When monoclinic Mn2CoO6 [C2/m] is calculated with r2SCAN+U+rVV10, the conduction-band effective mass along b is 0.84 m_0, the effective electron mass at 2° to the ab-plane normal is 1.3 m_0 and the me* at 2° from a is 2.2 m_0.
When triclinic C18H16O3 [P-1] is calculated with r2SCAN meta-GGA, the non-SOC r2SCAN band gap is 3.42 eV.
We ran r2SCAN with HSE06 band edges on a Bi-site vacancy in cubic RhBiS [P2_13] (growth conditions giving the lowest defect formation energy) (remark: further charges may be stable) and found that its formation energy (charge +2, Fermi level at VBM) is 2.09 eV, its formation energy (charge +1, Fermi level at VBM) is 2.32 eV, its formation energy (charge 0, Fermi level at VBM) is 2.91 eV and its formation energy (charge -1, Fermi level at VBM) is 3.74 eV.
We ran r2SCAN, from the Fermi surface on orthorhombic Nb14Ba4O23 [Cmmm] and found that its ⟨ωp⟩ is 1.96 eV.